Simulation summary

Calculations on Ba3Ho4O9 (R32) with DFT-r2SCAN yield a spontaneous polarization of 0.0 μC cm⁻².
With r²SCAN+U, we obtain for potassium nickel phosphate (Pna21) a spontaneous polarization of 18.5 μC cm⁻², a switching energy barrier ΔE (upper limit) of 79.1 meV/atom, an upper bound on the polar well depth of 31.3 meV/atom, an upper bound on the ideal switching field of 150 MV/cm and an E_nonpolar − E_polar of 31.3 meV/atom.
Calculations on BaCaP2Zn (Cmc21) with r²SCAN+rVV10 yield a spontaneous polarization of 16.6 μC cm⁻², a switching energy barrier ΔE (upper limit) of 32.3 meV/atom, an upper bound on the polar well depth of 32.3 meV/atom, an upper bound on the ideal switching field of 19.4 MV/cm and an E_nonpolar − E_polar of 32.3 meV/atom.
With DFT-r2SCAN, we obtain for PZO (Cm) a spontaneous polarization of 67.0 μC cm⁻², a switching energy barrier ΔE (upper limit) of 22.9 meV/atom, an upper bound on the polar well depth of 22.9 meV/atom, an upper bound on the ideal switching field of 5.7 MV/cm and an E_nonpolar − E_polar of 22.9 meV/atom.
Calculations on B3H12KZn (R3) with DFT-r2SCAN yield a spontaneous polarization of 0.0 μC cm⁻², a switching energy barrier ΔE (upper limit) of 0.2 meV/atom, an upper bound on the polar well depth of 0.2 meV/atom and an E_nonpolar − E_polar of 0.2 meV/atom.
With DFT-r2SCAN, we obtain for Ga2S2Se (Cc) a spontaneous polarization of 60.9 μC cm⁻², a switching energy barrier ΔE (upper limit) of 113 meV/atom, an upper bound on the polar well depth of 26.3 meV/atom, an upper bound on the ideal switching field of 47.5 MV/cm and an E_nonpolar − E_polar of 26.3 meV/atom.